Calculated properties

crystal, symmetry, theory, worst-axis ρ0λ [×10⁻¹⁶ Ω m²]
Pt₅MnNb₄, P4/mmm, r²SCAN, 32.9
CoMnP₂, Pmn2₁, r²SCAN, 82.9
InCo₂Dy, Pmma, r²SCAN, 78.6
Cu₄Mg₃Sc, P4/mmm, r²SCAN, 10.4
Al₅NbHf₆, Cmmm, r²SCAN, 27.1
OsReV₆, P4/mmm, r²SCAN, 7.96
Bi₉I₂, P2₁/m, r²SCAN+rVV10, 115
AlCuSr, P4/nmm, r²SCAN, 30.7
La₄AsSe₃, I4/mmm, r²SCAN+rVV10, 18.2
Sc₁₁Si₁₀, I4/mmm, r²SCAN, 62.2
Pd2Au5In4, P2/m, r²SCAN, 20.1
Ga₃CuV₁₂, Pmmm, r²SCAN, 23.4